Computed values

Crystal & Symmetry & Theory & G_VRH [GPa] & Hill-averaged Young's modulus [GPa] & Total-energy difference E − E_Fm-3m [meV/atom] & νH \\
\hline
ZnPd2In & P4/mmm & PET-OMat-S (machine-learned potential) & 26.61 & 74.45 & -1.04 & 0.399 \\